Simulation summary

Calculations on orthorhombic LaPdGa2 (Cmcm, no. 63) with BLYP yield a density of states within about 0.4 eV of the Fermi level of 0.677 states/eV per atom.
Calculations on Ti2W (P-3m1) with TM yield a density of states within about 0.4 eV of the Fermi level of 1.406 states/eV per atom.
With HSEsol, we obtain for Ni substituting for Pt in MgPtIn4 (I4/mcm) (1 in 4) a density of states within about 0.4 eV of the Fermi level of 0.332 states/eV per atom.
With optPBE-vdW, we obtain for cubic Ti3Zn3N (Fd-3m, no. 227) a density of states within about 0.4 eV of the Fermi level of 0.746 states/eV per atom.